First-principles data

Crystal & System & Functional & Remark & Result \\
\hline
Pt_Ti at the C49-TiSi$_2$(131)/Si(111) interface & 1.3×10¹⁴ per cm² & r²SCAN & another sort of site lies lower; an idealized interface; this method failed its lab check & electron injection barrier at the contact 0.53 eV; hole Schottky barrier height 0.25 eV \\
Ni$_2$Si/InGaAs$_2$(001) & - & r2SCAN with HSE06 band edges & this method failed a lab check: a barrier's change between two contacts on one III–V crystal; this method failed a lab check: a barrier's change between two nitrides or other such compounds on Si or Ge & electron Schottky barrier -0.04 eV; hole Schottky barrier 0.56 eV \\
I4/mcm CuAl2(110) on Fm-3m CaS(100) & - & r2SCAN+rVV10 with HSE06 band edges & this method failed a lab check: a barrier's change between two metals on one substrate & electron Schottky barrier 0.839 eV; hole Schottky barrier 2.56 eV \\
Fm-3m TaC(100) on Fm-3m K2SnCl6(100) & - & r2SCAN+rVV10 with HSE06 band edges & this method failed a lab check: a barrier's change between two metals on one substrate & electron Schottky barrier 0.275 eV; hole Schottky barrier 3.42 eV \\
As$_2$SO$_6$(001) covered by Ag(110) & - & r2SCAN+rVV10 with HSE06 band edges & this method failed a lab check: a barrier's change between two metals on one substrate & electron Schottky barrier 1.74 eV; hole Schottky barrier 3.98 eV \\
Im-3m Ta(100) on Fm-3m CaS(100), fit 2 & - & r2SCAN+rVV10 with HSE06 band edges & this method failed a lab check: a barrier's change between two metals on one substrate & electron Schottky barrier 0.263 eV; hole Schottky barrier 3.13 eV \\
CaS(100) covered by YP(100) & - & r2SCAN+rVV10 with HSE06 band edges & this method failed a lab check: a barrier's change between two metals on one substrate & electron Schottky barrier 1.34 eV; hole Schottky barrier 2.06 eV \\
P42/mnm MoO2(100) on P63mc AlN(11-20) & - & r2SCAN+rVV10 with HSE06 band edges & this method failed a lab check: a barrier's change between two metals on one substrate & electron Schottky barrier 3.41 eV; hole Schottky barrier 2.23 eV \\
NiGe/H-terminated diamond(001) & - & r2SCAN with HSE06 band edges & this method failed its lab check & electron Schottky barrier 4.89 eV; hole Schottky barrier 0.40 eV \\
Ti$_2$In$_5$/AlGaN$_2$(10$\bar{1}$0) & - & r2SCAN with HSE06 band edges & this method failed its lab check & electron Schottky barrier 1.46 eV; hole Schottky barrier 2.72 eV \\
Cu(001) on BaO-ended BaZrO3(001) (cubic perovskite structure) & - & r2SCAN+rVV10 with HSE06 band edges & - & electron Schottky barrier 1.40 eV \\
monolayer WS$_2$/Tl(0001) interface & - & r2SCAN+rVV10 with HSE06 band edges & this method failed a lab check: a barrier's change between two contacts, against spectra & electron Schottky barrier 0.283 eV; hole Schottky barrier 1.783 eV \\
P-3m1 HfTe2(0001) on F-43m SiC(110) & - & r2SCAN+rVV10 with HSE06 band edges & this method failed a lab check: a barrier's change between two metals on one substrate & electron Schottky barrier 0.63 eV; hole Schottky barrier 1.59 eV \\
CaAl$_4$O$_7$(11$\bar{1}$) covered by Au(111) & - & r2SCAN+rVV10 with HSE06 band edges & this method failed a lab check: a barrier's change between two metals on one substrate & electron Schottky barrier 3.61 eV; hole Schottky barrier 2.27 eV \\
GaP(111)B covered by hexagonal La(0001) & - & r2SCAN+rVV10 with HSE06 band edges & this method failed a lab check: a barrier's change between two metals on one substrate & electron Schottky barrier 1.33 eV; hole Schottky barrier 0.88 eV \\
Pm-3m LaCd(110) on Cmc21 Sr2Nb2O7(010) & - & r2SCAN+rVV10 with HSE06 band edges & this method failed a lab check: a barrier's change between two metals on one substrate & electron Schottky barrier -0.11 eV; hole Schottky barrier 4.16 eV \\
NiSi$_2$/Si(111), with Mo segregated at the interface & - & r2SCAN with HSE06 band edges & this method failed its lab check & electron Schottky barrier 0.62 eV; hole Schottky barrier 0.50 eV \\
YIr on ZnO(0001) & - & r2SCAN with HSE06 band edges & this method failed its lab check & electron Schottky barrier -0.08 eV; hole Schottky barrier 2.58 eV \\
monolayer arsenene/Fe(110) interface & - & r2SCAN+rVV10 with HSE06 band edges & this method failed a lab check: a barrier's change between two contacts, against spectra & electron Schottky barrier 0.787 eV; hole Schottky barrier 1.318 eV \\
HfZn$_2$/AlGaN$_2$(0001) & - & r2SCAN with HSE06 band edges & this method failed its lab check & electron Schottky barrier 1.27 eV; hole Schottky barrier 2.92 eV \\
NiGe/In$_2$AsP(001) & - & r2SCAN with HSE06 band edges & this method failed a lab check: a barrier's change between two contacts on one III–V crystal; this method failed a lab check: a barrier's change between two nitrides or other such compounds on Si or Ge & electron Schottky barrier -0.0228 eV; hole Schottky barrier 0.774 eV \\
monolayer WSe$_2$/Ir(100) interface & - & r2SCAN+rVV10 with HSE06 band edges & this method failed a lab check: a barrier's change between two contacts, against spectra & electron Schottky barrier 1.015 eV; hole Schottky barrier 0.734 eV \\
H_i at the Mo(110)/4H-SiC(0001) interface & 1.22×10¹⁴ per cm² & r²SCAN & the cell has a built-in field; a lone dopant may differ; an idealized interface; this method failed its lab check on Si and Ge & electron injection barrier at the contact 1.67 eV; hole Schottky barrier height 0.93 eV \\
WB/InGaP$_2$(001) & - & r2SCAN with HSE06 band edges & this method failed its lab check & electron Schottky barrier 0.89 eV; hole Schottky barrier 0.84 eV \\